Simulation summary

Ti4PdAg (space group Cmmm, no. 65) | MACE-MPA-0 (machine-learned potential) | cell volume V: 198.7 Å³ | number of formula units Z: 2
YAuO3 (space group Pbcm, no. 57) | r²SCAN | volume of the unit cell: 267.4 Å³ | number of atoms in the cell: 20
CaBe2N2 (space group I4/mcm) | r²SCAN | volume of the unit cell (20 atoms): 209.6 Å³
YInSc2Al2N6 (space group C2, no. 5) | GGA-PBE | volume of the conventional unit cell (Z = 2): 272.7 Å³